Calculated properties

Task: estimate the HSE06 result for monoclinic S2Sb (space group C2/m, #12).
Answer: theoretical Eg (direct) 1.35 eV

Task: estimate the r²SCAN result for tetragonal Mn2NaSbTe (space group P4mm, #99).
Answer: largest altermagnetic band splitting 0.71 eV, avg. altermagnetic splitting ΔE_avg 0.214 eV and stabilization energy of the best altermagnetic state over the best non-altermagnetic state 0.3 meV per magnetic atom

Q: What does r²SCAN+rVV10 give for hexagonal As5Cs2K3Zn5 (space group P-6m2, #187)?
A: The cell volume per atom is 27.4 Å3/atom.

Q: What does PBEsol give for tetragonal ordered PtGe0.5Si0.5 (space group P4/mmm, #123) (at the lattice parameters of Ru2GeSi)?
A: The average nearest-neighbour interatomic distance is 2.526 Å and the mean distance between the platinum site and the 14 closest atoms is 2.731 Å.

Q: What does PBEsol give for cubic plumbous fluoride (space group Fm-3m, #225) (remark: doubtful)?
A: The macroscopic Grüneisen parameter at 300 K is 2.722.
When it is measured, the Grüneisen parameter is 2.08 (fluorite, thermal expansion data).

Task: estimate the r²SCAN result for rhombohedral Al2Ta3W3 (space group R32, #155).
Answer: lowest Γ-point phonon frequency excluding acoustic modes (imaginary reported as negative) 57.78 1/cm

Q: What does r²SCAN give for tetragonal Ir2NiOs2 (space group I4/mmm, #139)?
A: The calculated density is 20.32 g/cc, the ΔE vs. competing phases is 112 meV per atom, the cohesive energy per atom is 6.93 eV/atom and the electronic density of states at the Fermi level N(EF) is 0.79 per eV per atom.

Q: What does r²SCAN+U give for rhombohedral FeNaO6RhSr (space group R3, #146)?
A: The calculated density is 5.27 g/cc and the ΔE vs. competing phases is 60 meV per atom.